Computed values

Q: What does GGA-PBE give for HgTi$_3$ (Pm-3m, No. 221)?
A: The unit cell volume (4 atoms) is 70.83 Å³.